Calculated properties

K3RbS2 (Pmc21, orthorhombic) by r²SCAN+rVV10 → energy above the convex hull 6 meV atom⁻¹, cohesion energy 2.89 eV atom⁻¹, D$_{calc}$ 2.40 g/cc
rhombohedral Tl$_4$Y$_3$BiTe$_8$ (R$\bar{3}$m) by r²SCAN+rVV10 → energy above the convex hull 5 meV atom⁻¹, cohesion energy 3.83 eV atom⁻¹, D$_{calc}$ 6.98 g/cc, formation energy per atom including spin-orbit coupling -0.961 eV atom⁻¹, D(E$_F$) with spin-orbit interaction 0.02 per eV per atom
Cu(BF4)F (C2/c) by DFT (r2SCAN) → energy above the convex hull 0.0 meV atom⁻¹, cohesion energy 4.60 eV atom⁻¹, D$_{calc}$ 3.29 g/cc
triclinic Ag$_4$PdF$_7$ (P1) by DFT (r2SCAN) → energy above the convex hull 33 meV atom⁻¹, cohesion energy 3.08 eV atom⁻¹, D$_{calc}$ 6.48 g/cc
monoclinic K$_3$AgMg$_2$F$_9$ (C2/m) by DFT (r2SCAN) → energy above the convex hull 31 meV atom⁻¹, cohesion energy 4.15 eV atom⁻¹, D$_{calc}$ 3.57 g/cc
monoclinic Ca$_5$P$_8$ (C2/m) by DFT (r2SCAN) → energy above the convex hull 0.0 meV atom⁻¹, cohesion energy 3.97 eV atom⁻¹, D$_{calc}$ 2.54 g/cc
rhombohedral AgScS$_2$ (R$\bar{3}$m) by DFT (r2SCAN) → energy above the convex hull 21 meV atom⁻¹, cohesion energy 4.61 eV atom⁻¹, D$_{calc}$ 3.92 g/cc
C10H16N2O4 (P21/c) by r²SCAN+rVV10 → energy above the convex hull 155 meV atom⁻¹, cohesion energy 4.59 eV atom⁻¹, D$_{calc}$ 1.37 g/cc
triclinic C$_7$H$_{13}$ClOPdS (P$\bar{1}$) by r²SCAN+rVV10 → energy above the convex hull 133 meV atom⁻¹, cohesion energy 4.24 eV atom⁻¹, D$_{calc}$ 2.12 g/cc
Ba4Sb2SiS11 (Cmc21) by r²SCAN+rVV10 → energy above the convex hull 0.0 meV atom⁻¹, cohesion energy 4.39 eV atom⁻¹, D$_{calc}$ 4.15 g/cc, formation energy per atom including spin-orbit coupling -1.434 eV atom⁻¹
trigonal BaNiIrO$_6$ (P312) by r²SCAN+U → energy above the convex hull 64 meV atom⁻¹, D$_{calc}$ 6.30 g/cc, formation energy per atom including spin-orbit coupling -1.397 eV atom⁻¹
monoclinic Tl$_2$Tm$_2$PaSe$_6$ (C2/m) by r²SCAN+rVV10 (remark: 4f levels left out) → energy above the convex hull 24 meV atom⁻¹, D$_{calc}$ 7.17 g/cc, total mag. moment w/o 4f contribution 1 μB per formula unit, formation energy per atom including spin-orbit coupling -1.549 eV atom⁻¹
triclinic RbPdI$_2$Br$_6$ (P1) by r²SCAN+rVV10 → energy above the convex hull 103 meV atom⁻¹, cohesion energy 2.21 eV atom⁻¹, D$_{calc}$ 4.22 g/cc, formation energy per atom including spin-orbit coupling -0.508 eV atom⁻¹
tetragonal C$_4$H$_8$Br$_4$Si (P$\bar{4}$2$_1$c) by r²SCAN+rVV10 → energy above the convex hull 270 meV atom⁻¹, cohesion energy 3.69 eV atom⁻¹, D$_{calc}$ 2.69 g/cc
monoclinic IrSbSe$_4$ (C2/m) by r²SCAN+rVV10 → energy above the convex hull 0.0 meV atom⁻¹, cohesion energy 3.89 eV atom⁻¹, D$_{calc}$ 7.30 g/cc, formation energy per atom including spin-orbit coupling -0.357 eV atom⁻¹
tetragonal In$_2$PoS$_4$ (I4/m) by r²SCAN+rVV10 → energy above the convex hull 14 meV atom⁻¹, cohesion energy 3.41 eV atom⁻¹, D$_{calc}$ 5.10 g/cc, formation energy per atom including spin-orbit coupling -0.550 eV atom⁻¹
orthorhombic Na$_3$Y$_2$(BO$_3$)$_3$ (Amm2) by DFT (r2SCAN) → energy above the convex hull 12 meV atom⁻¹, cohesion energy 6.15 eV atom⁻¹, D$_{calc}$ 3.74 g/cc
trigonal BaCaHgCl$_6$ (P$\bar{3}$1c) by r²SCAN+rVV10 → energy above the convex hull 65 meV atom⁻¹, cohesion energy 3.61 eV atom⁻¹, D$_{calc}$ 3.58 g/cc, formation energy per atom including spin-orbit coupling -2.158 eV atom⁻¹
monoclinic Rb$_2$Pb$_2$Te$_3$ (C2/c) by r²SCAN+rVV10 → energy above the convex hull 7 meV atom⁻¹, cohesion energy 3.00 eV atom⁻¹, D$_{calc}$ 5.68 g/cc, formation energy per atom including spin-orbit coupling -0.761 eV atom⁻¹
monoclinic C$_7$H$_{11}$NO$_7$ (P2$_1$) by r²SCAN+rVV10 → energy above the convex hull 159 meV atom⁻¹, cohesion energy 4.68 eV atom⁻¹, D$_{calc}$ 1.69 g/cc
triclinic Na$_4$MoO$_5$ (P$\bar{1}$) by DFT (r2SCAN) → energy above the convex hull 0.0 meV atom⁻¹, cohesion energy 4.47 eV atom⁻¹, D$_{calc}$ 3.58 g/cc
hexagonal KAlPH (P6$_3$mc) by DFT (r2SCAN) → energy above the convex hull 0.0 meV atom⁻¹, cohesion energy 3.17 eV atom⁻¹, D$_{calc}$ 2.01 g/cc
trigonal Ca$_3$SeS$_2$ (P$\bar{3}$m1) by DFT (r2SCAN) → energy above the convex hull 7 meV atom⁻¹, cohesion energy 4.86 eV atom⁻¹, D$_{calc}$ 3.03 g/cc
triclinic Gd$_2$W$_4$O$_{15}$ (P$\bar{1}$) by DFT (r2SCAN) → energy above the convex hull 29 meV atom⁻¹, cohesion energy 6.64 eV atom⁻¹, D$_{calc}$ 6.86 g/cc, formation energy per atom including spin-orbit coupling -2.697 eV atom⁻¹
Li4SmTb3Se8 (R-3m) by DFT (r2SCAN) → energy above the convex hull 1 meV atom⁻¹, D$_{calc}$ 5.67 g/cc
RbK2UBr6 (R3) by r²SCAN+U → energy above the convex hull 35 meV atom⁻¹, D$_{calc}$ 3.53 g/cc
Ba2YAlO5 (P21/c) by DFT (r2SCAN) → energy above the convex hull 0.0 meV atom⁻¹, cohesion energy 6.24 eV atom⁻¹, D$_{calc}$ 5.40 g/cc
monoclinic Ca$_2$PdCl$_8$ (C2/m) by r²SCAN+rVV10 → energy above the convex hull 73 meV atom⁻¹, cohesion energy 3.48 eV atom⁻¹, D$_{calc}$ 2.74 g/cc
inverse trirutile Cr$_2$WO$_6$ by r²SCAN+U → energy above the convex hull 0.0 meV atom⁻¹, D$_{calc}$ 6.81 g/cc; vs expt.: density 6680 kg/m³
CdCr2PaO8 (I-4m2) by r²SCAN+U → energy above the convex hull 126 meV atom⁻¹, D$_{calc}$ 6.05 g/cc, formation energy per atom including spin-orbit coupling -2.356 eV atom⁻¹
tetragonal AlTaO$_4$ (aluminium tantalate) (I4$_1$/a) by DFT (r2SCAN) → energy above the convex hull 58 meV atom⁻¹, cohesion energy 6.97 eV atom⁻¹, D$_{calc}$ 7.86 g/cc, formation energy per atom including spin-orbit coupling -3.147 eV atom⁻¹; vs expt.: AlTaO4 (alumotantite, Pbcn): density 7.47 g/cm³
trigonal Ba$_2$(OH)$_2$ICl (P3m1) by DFT (r2SCAN) → energy above the convex hull 25 meV atom⁻¹, cohesion energy 4.31 eV atom⁻¹, D$_{calc}$ 4.03 g/cc, formation energy per atom including spin-orbit coupling -2.180 eV atom⁻¹